DFT results

monoclinic C2H3CuClN (space group P21/m, monoclinic)
functional: rev-vdW-DF2
calculated direct band gap: 2.717 eV

GeCl3 (space group R-3)
functional: evGW0@r²SCAN
calculated direct band gap: 7.132 eV
median energy of optical excitations: 12.53 eV

monoclinic ordered CsK0.5Rb0.5S3 (space group Cm, monoclinic)
functional: r2SCAN meta-GGA
calculated direct band gap: 1.815 eV

Sn2Ge2S3Se (space group Cm), +1% biaxial strain in the (001) plane
functional: HSE06 hybrid DFT
calculated direct band gap: 0.226 eV